Formula & Space group & Method & Remark & Result \\
\hline
orthorhombic cobalt zinc boride (Co$_3$Zn$_2$B$_2$) & Cmmm & HISS & doubtful: the cell isn't fully relaxed; another spin order may be lower & magnetic moment per formula unit 3.84 μB \\
trigonal intermetallic Ni$_3$Zn$_2$Al & P$\bar{3}$m1 & DFT (PBE) & - & net magnetic moment 0.00 μB/formula unit \\
monoclinic praseodymium zinc manganese nitride (PrZn$_3$MnN$_4$) & Pm & r2SCAN meta-GGA & 4f moments left out; the magnetic order is undecided & net magnetic moment 1.73 μB per formula unit \\
tetragonal intermetallic Ti$_5$Zn$_2$Al & I4/mmm & r2SCAN meta-GGA & - & net moment 2.31 μB per formula unit \\
orthorhombic calcium hydride (CaH$_2$) & Cmce & DFT (PBE) & - & net moment 0.00 μB/formula unit \\
monoclinic zirconium copper silicide (ZrCu$_3$Si$_2$) & C2/m & r2SCAN+rVV10 & - & net magnetic moment 0.00 μB/formula unit \\
MgMnCu2N & P4/mmm & DFT-LDA & not the ground state & net magnetic moment per formula unit 2.25 μB \\
FeCo3 & I4/mmm & HSE06 hybrid DFT & - & total magnetic moment per formula unit 8.55 μB \\
orthorhombic scandium zirconium oxide (Sc$_2$ZrO$_5$) & Cmcm & r2SCAN meta-GGA & - & total spin moment 0.00 μB/formula unit \\
triclinic Al$_2$Si$_2$O$_7$ & P$\bar{1}$ & HSE06 hybrid DFT & - & magnetic moment per formula unit 0.00 μB \\
KLaMgCl6 & P3 & r2SCAN+rVV10 & - & magnetic moment per formula unit 0.00 μB \\
tetragonal intermetallic Ta$_3$Ni$_2$Ga & P4/mmm & r2SCAN meta-GGA & - & net magnetic moment 0.00 μB per formula unit \\
hexagonal copper selenide (CuSe) & P$\bar{6}$m2 & r2SCAN meta-GGA & - & net magnetic moment 0.00 μB per formula unit \\
rhombohedral yttrium hafnium nitride (Y$_4$HfN$_5$) & R$\bar{3}$m & r2SCAN meta-GGA & - & total spin moment per formula unit 0.00 μB \\
cubic intermetallic LiHfRhSn & F$\bar{4}$3m & r2SCAN+rVV10 & - & total spin moment per formula unit 0.00 μB \\
trigonal thallium bismuth oxide (Tl$_3$BiO$_3$) & P31m & rev-vdW-DF2 & - & net moment per formula unit 0.00 μB \\